We ran PBEsol0 on La4Se3O4 [Amm2] and found that its unit cell volume (22 atoms) is 450.0 Å³.
We ran r²SCAN on cubic niobium [#225] and found that its unit cell volume (4 atoms) is 74.68 Å³ and its volume per atom is 18.67 Å³.
We ran PBE on orthorhombic TaSbO5 [#38] and found that its unit cell volume is 203.2 Å³, its number of atoms in the cell is 14 and its volume per atom is 14.51 Å³.
When trigonal Na2Mg6(CO3)7 [#150] is calculated with HSE06, the unit cell volume (Z = 1) is 347.4 Å³ and the volume per atom is 9.650 Å³.
When monoclinic lutetium hafnium niobium oxide LuHfNbO6 [#15] is calculated with PBE, the unit cell volume (36 atoms) is 451.1 Å³.
When orthorhombic zirconium tungsten nitride Zr3WN6 [#36] is calculated with r2SCAN+rVV10, the unit cell volume (Z = 4) is 496.0 Å³ and the volume per atom is 12.40 Å³.
We ran r2SCAN+rVV10 on TlTmGeCl6 [P312] and found that its unit cell volume (9 atoms) is 270.3 Å³.
We ran HSE06 on tilasite (CaMg(AsO4)F) and found that its unit cell volume (32 atoms) is 392.3 Å³.
We ran r²SCAN on monoclinic TlSnSbS3 [#9] and found that its unit cell volume is 670.3 Å³ and its number of atoms in the cell is 24.
We ran LDA on monoclinic Sn4PbGeTe6 [#12] and found that its unit cell volume (Z = 2) is 717.3 Å³ and its volume per atom is 29.89 Å³.
We ran r²SCAN on triclinic copper rhenium oxide Cu2ReO5 [#2] and found that its unit cell volume is 215.2 Å³, its number of formula units Z is 2 and its volume per atom is 13.45 Å³.
When triclinic C11H15CuCl2N2O2 [#1] is calculated with rVV10 (remark: doubtful: the cell isn't fully relaxed), the unit cell volume is 320.1 Å³ and the number of atoms in the cell is 33.
When cubic titanium [#229] is calculated with PBEsol, the unit cell volume is 32.89 Å³ and the number of atoms in the cell is 2.
We ran r2SCANh on tetragonal rubidium praseodymium telluride RbPrTe4 [#125] and found that its unit cell volume is 451.2 Å³ and its number of formula units Z is 2.
When orthorhombic intermetallic NiBi3 [#62] is calculated with MACE-MPA-0 (machine-learned potential), the unit cell volume (16 atoms) is 435.5 Å³.
We ran r2SCAN+rVV10 on hexagonal intermetallic BaPtBi [#187] and found that its unit cell volume (3 atoms) is 92.16 Å³.